Simulation summary

Calculations on the As 3d5/2 XPS peak of luzonite-type Ga3InAs4 with DFT-HSE06 yield an electron binding energy with the valence band edge Ev taken as zero of 39.99 eV.

With DFT-r2SCAN, we obtain for the O 1s XPS peak of GaInO3 (R-3) (reference: IrO2, in space group 136) an electron binding energy with the valence band edge Ev taken as zero of 527.96 eV, a core-level shift (CLS) of -2.04 eV, an initial-state CLS of -3.52 eV and a final-state contribution to the core-level shift of 1.48 eV.

With DFT-HSE06, we obtain for the P 2p3/2 XPS peak of Ag3PSe4 (Pmn21) an electron binding energy with the valence band edge Ev taken as zero of 130.84 eV.

Calculations on the Sc 2p XPS peak of ScPS4 (scandium thiophosphate) (P-1) (reference: scandium, in space group 194) with DFT-r2SCAN yield an electron binding energy with the valence band edge Ev taken as zero of 399.44 eV, a core-level shift (CLS) of 1.14 eV, an initial-state CLS of -0.11 eV and a final-state contribution to the core-level shift of 1.25 eV.

With DFT-HSE06, we obtain for the Ca 2p3/2 XPS peak of alpha-calcium pentafluoroaluminate (C2/c) an electron binding energy with the valence band edge Ev taken as zero of 342.15 eV.

With DFT-r2SCAN, we obtain for the Ta 4f XPS peak of calciotantite (Ta4CaO11) (reference: tantalum, in space group 229) an electron binding energy with the valence band edge Ev taken as zero of 23.53 eV, a core-level shift (CLS) of 1.93 eV, an initial-state CLS of 0.15 eV and a final-state contribution to the core-level shift of 1.78 eV.

Calculations on the S 2p XPS peak of 2H-niobium disulphide (reference: 2H-TaS2, in space group 194) with DFT-r2SCAN yield an electron binding energy with the valence band edge Ev taken as zero of 160.77 eV, a core-level shift (CLS) of -0.04 eV, an initial-state CLS of -0.11 eV and a final-state contribution to the core-level shift of 0.07 eV.

With DFT-HSE06, we obtain for the Te 3d5/2 core level of Cu2CdGeTe4 (I-42m) an electron binding energy with the valence band edge Ev taken as zero of 569.61 eV.

Calculations on the S 2p core level of Cu2MgSiS4 (Pmn21) (reference: 2H-TaS2, in space group 194) with DFT-r2SCAN yield an electron binding energy with the valence band edge Ev taken as zero of 162.30 eV, a core-level shift (CLS) of 1.49 eV, an initial-state CLS of 0.63 eV and a final-state contribution to the core-level shift of 0.86 eV.

With DFT-HSE06, we obtain for the O 1s XPS peak of NbTa3Li4O12 (R3) an electron binding energy with the valence band edge Ev taken as zero of 526.23 eV.

Calculations on the O 1s core level of AgAlSi2O6 (C2/c) (reference: IrO2, in space group 136) with DFT-r2SCAN yield an electron binding energy with the valence band edge Ev taken as zero of 530.38 eV, a core-level shift (CLS) of 0.38 eV, an initial-state CLS of -2.53 eV and a final-state contribution to the core-level shift of 2.91 eV.

Calculations on the O 1s XPS peak of spinel nickel germanate with r2SCAN+U yield an electron binding energy with the valence band edge Ev taken as zero of 529.24 eV.

Calculations on the Se 3d5/2 XPS peak of CdMg2Se3 (Cc) with DFT-HSE06 yield an electron binding energy with the valence band edge Ev taken as zero of 51.89 eV.

With DFT-HSE06, we obtain for the V 2p3/2 XPS peak of alpha-zinc orthovanadate an electron binding energy with the valence band edge Ev taken as zero of 514.14 eV.

Calculations on the O 1s core level of rhombohedral BaTiO3 (R3m) (reference: IrO2, in space group 136) with DFT-r2SCAN yield an electron binding energy with the valence band edge Ev taken as zero of 527.58 eV, a core-level shift (CLS) of -2.42 eV, an initial-state CLS of -3.53 eV and a final-state contribution to the core-level shift of 1.11 eV.

Calculations on the Fe 2p3/2 core level of calcite-type FeBO3 (R-3c) with r2SCAN+U yield an electron binding energy with the valence band edge Ev taken as zero of 711.46 eV.